Calculated properties

Calculations on the complex formed by C substituting for N and C substituting for N (C_N–C_N) in AlN with r²SCAN yield a binding energy of the complex for C_N^+1 + C_N^+1 → (C_N–C_N)^+2 (isolated defects minus complex) of 1.62 eV, a binding energy of the complex for C_N^0 + C_N^0 → (C_N–C_N)^0 (isolated defects minus complex) of 0.51 eV, a binding energy of the complex for C_N^-1 + C_N^0 → (C_N–C_N)^-1 (isolated defects minus complex) of 0.51 eV and a binding energy of the complex for C_N^-1 + C_N^-1 → (C_N–C_N)^-2 (isolated defects minus complex) of -0.57 eV.

Calculations on tetragonal BaCoCm2S5 (space group I4/mcm, No. 140) with r²SCAN yield a magnitude of the Co quadrupole coupling constant of 44.0 MHz and a Co NQR frequency ν_NQR (highest line) of 9.44 MHz.

With OFR2, we obtain for a neutral N interstitial (N_i) in trigonal In3La9C2 (space group P-3m1, No. 164) (28-atom simulation cell, with respect to the elemental phases) (remark: doubtful: it includes the strain energy of another functional's geometry) a defect formation energy of -3.6 eV.

Calculations on Hf2ON2 (space group P1) with r²SCAN yield a n(Hf 5d) per atom summed over filled states of 1.9, an occupied Hf 5d band centre relative to the VBM of -3.38 eV, a n(O 2p) per atom summed over filled states of 5.0, an occupied O 2p band centre relative to the VBM of -4.14 eV, a n(N 2p) per atom summed over filled states of 4.2 and an occupied N 2p band centre relative to the VBM of -2.24 eV.